DFT results

GaPdZr (No. 187) by r2SCAN -> unit cell volume 51.73 Å³, number of atoms in the cell 3